DFT results

LuAgTe2 (lutetium silver telluride) (P-3m1, #164), As at the Te position, site fraction 1/18 | DFT (PBEsol) | substitution energy 0.76 eV